Crystal, Symmetry, Case, Functional, Result
ordered ZnSe0.5S0.5, "P3m1, no. 156", "H interstitial, at the defect's most favorable μ limit", r²SCAN with HSE06 band edges, formation energy with Fermi level at valence band top (charge +1) 0.74 eV; formation energy with Fermi level at valence band top (charge -1) 4.04 eV
AgPt8, "P-31m, no. 162", -, r2SCAN, volume 15 Å³ per atom